Calculated properties

Crystal & Space group & Theory & Result \\
\hline
monoclinic PdAuAg & C2, no. 5 & PET-MAD-S 1.6 (machine-learned potential) & G$_H$ 33.18 GPa; aggregate Young's modulus Y (VRH) 91.39 GPa; polycrystalline Poisson's ratio ν (Hill average) 0.377; aggregate compressional wave velocity V$_P$ 3.499 km s⁻¹; transverse wave speed c$_T$ in a polycrystalline solid 1.554 km s⁻¹; Debye characteristic temperature from elastic data 204.8 K \\
rhombohedral Pt$_2$Cu$_4$Al & R3m, no. 160 & EAM (force field) & G$_H$ 37.24 GPa; aggregate Young's modulus Y (VRH) 102.8 GPa; stiffness matrix element C11 202.0 GPa; stiffness matrix element C12 116.6 GPa; stiffness matrix element C13 105.8 GPa; stiffness matrix element C33 221.9 GPa \\
orthorhombic RuCo$_4$Ni & Amm2, no. 38 & SevenNet-l3i5 (machine-learned potential) & G$_H$ 79.33 GPa; aggregate Young's modulus Y (VRH) 211.2 GPa; polycrystalline Poisson's ratio ν (Hill average) 0.331; aggregate compressional wave velocity V$_P$ 5.669 km s⁻¹; transverse wave speed c$_T$ in a polycrystalline solid 2.849 km s⁻¹; Debye characteristic temperature from elastic data 425.2 K \\
Mg2NiPd3Al2 & I4mm & PET-OMat-S (machine-learned potential) & G$_H$ 36.13 GPa; aggregate Young's modulus Y (VRH) 97.71 GPa; highest zone-center phonon frequency of the computed cell 313.6 1/cm; enthalpy of mixing ΔH$_{mix}$ from the P4/mmm end members MgNi$_2$Al and MgPd$_2$Al 8.815 meV atom⁻¹; polycrystalline Poisson's ratio ν (Hill average) 0.352; aggregate compressional wave velocity V$_P$ 4.858 km s⁻¹ \\
In4AlP3As2 & R3m & PET-MAD-S 1.6 (machine-learned potential) & G$_H$ 30.26 GPa; aggregate Young's modulus Y (VRH) 78.41 GPa; stiffness matrix element C11 109.5 GPa; stiffness matrix element C12 44.39 GPa; stiffness matrix element C13 35.86 GPa; stiffness matrix element C33 124.5 GPa \\
orthorhombic Sr$_2$MgP$_2$ & Cmc2$_1$, no. 36 & PET-MAD-S 1.6+D3(BJ) (machine-learned potential) & G$_H$ 32.15 GPa; aggregate Young's modulus Y (VRH) 78.46 GPa; highest zone-center phonon frequency of the computed cell 334.0 1/cm; polycrystalline Poisson's ratio ν (Hill average) 0.220; aggregate compressional wave velocity V$_P$ 5.220 km s⁻¹; transverse wave speed c$_T$ in a polycrystalline solid 3.127 km s⁻¹ \\
monoclinic Na$_2$UO$_3$ & C2/m, no. 12 & MACE-MPA-0+D3(BJ) (machine-learned potential) & G$_H$ 45.59 GPa; aggregate Young's modulus Y (VRH) 113.5 GPa; polycrystalline Poisson's ratio ν (Hill average) 0.245; aggregate compressional wave velocity V$_P$ 4.515 km s⁻¹; transverse wave speed c$_T$ in a polycrystalline solid 2.623 km s⁻¹; Debye characteristic temperature from elastic data 360.7 K \\
monoclinic Ba$_4$Ca$_4$Zn$_3$Cd & Cm, no. 8 & PET-OMAD-S (machine-learned potential) & G$_H$ 9.65 GPa; aggregate Young's modulus Y (VRH) 23.62 GPa; highest zone-center phonon frequency of the computed cell 172.8 1/cm; enthalpy of mixing ΔH$_{mix}$ from the Cmcm end members BaCaZn and BaCaCd 3.395 meV atom⁻¹; polycrystalline Poisson's ratio ν (Hill average) 0.225; aggregate compressional wave velocity V$_P$ 2.671 km s⁻¹ \\